V2AmK2RbO8 (P-3m1); DFT (r2SCAN); sizes of spin moments (with spin-orbit coupling, Am): 5.14 μB; net spin moment (with spin-orbit coupling): 5.82 μB per formula unit